- Zr2SiN4 [I-42d]: PET-MAD-S 1.6 (machine-learned potential) cell volume V (Z = 4) 352.2 Å³
- TiW3CN3 [P-6m2]: PET-OMAD-S (machine-learned potential) cell volume V 79.54 Å³, number of formula units Z 1
- Ni₅PtCo₂ [No. 139]: DFT-PBEsol unit cell volume 177.8 Å³, number of atoms in the cell 16
- Ti₈Ru₁₃Ge₇ [No. 8]: DFT-r2SCAN unit cell volume 778.4 Å³, number of formula units Z 2, volume per atom 13.90 Å³
- Ba₂MnVO₆ [No. 225]: PBE+U unit cell volume (Z = 4) 518.0 Å³
- WCo₄Al₅ [No. 123]: BEEF-vdW unit cell volume 124.1 Å³, number of formula units Z 1
- Hf₃ZrN [No. 221]: DFT-PBEsol cell volume V (Z = 1) 89.23 Å³
- HfGe₂SiO₈ [No. 35]: DFT-r2SCAN conventional cell volume (Z = 2) 233.4 Å³
- FeCo₂In₄ [No. 139]: MACE-MPA-0 (machine-learned potential) unit cell volume 244.6 Å³, number of atoms in the cell 14
- Pd5Zn4Al [P4/mmm]: DFT-PBEsol unit cell volume (Z = 1) 137.7 Å³
- RbTl₂BSe₃ [No. 11]: r2SCAN+rVV10 unit cell volume 398.0 Å³, number of atoms in the cell 14, volume per atom 28.43 Å³
- ZnTe (zinc telluride) [No. 216]: DFT-PBEsol unit-cell volume (8 atoms) 223.6 Å³
- Hf₃NbN₄ [No. 47]: PET-OMat-S (machine-learned potential) unit-cell volume (8 atoms) 92.14 Å³
- CdSb-type zinc monoantimonide: DFT-PBEsol unit cell volume (Z = 8) 380.2 Å³
- NbPt₄ [No. 87]: MS1 unit cell volume 151.9 Å³, number of formula units Z 2
- CuPSe [No. 62]: DFT-PBEsol cell volume V (12 atoms) 227.2 Å³